DFT results

Task: estimate the PBEsol+DMFT result for RhCoAs$_2$ in P-3m1, #164.
Answer: Sommerfeld coefficient γ 7.280 mJ/(mol K²)

Q: What does PBEsol+DMFT give for MoReB$_4$ in Cm, #8?
A: The Sommerfeld coefficient γ is 3.408 mJ/(mol K²).

Q: What does PBEsol+DMFT give for FeGe2 in I4/mcm (+2.4% biaxial strain in the (110) plane)?
A: The Sommerfeld coefficient γ is 35.10 mJ/(mol K²).

Task: estimate the PBEsol+DMFT result for Sn$_3$V$_2$S$_6$Se$_4$ in P3m1, #156 (+3% uniaxial strain along [11-20], other dimensions held).
Answer: Sommerfeld coefficient γ 95.00 mJ/(mol K²)

Q: What does PBEsol+DMFT give for CoSmSi in P4/nmm, #129?
A: The Sommerfeld coefficient γ is 7.632 mJ/(mol K²).

Q: What does PBEsol+DMFT give for Cu$_3$Ni (11-20) in P-6m2, #187 (5.0 Å film)?
A: The Sommerfeld coefficient γ is 11.660 mJ/(mol K²).

Q: What does PBEsol+DMFT give for MnVCaP$_2$ in I-4m2, #119?
A: The Sommerfeld coefficient γ is 34.835 mJ/(mol K²).

Q: What does PBEsol+DMFT give for Co6In5Al in Cmmm?
A: The Sommerfeld coefficient γ is 50.03 mJ/(mol K²).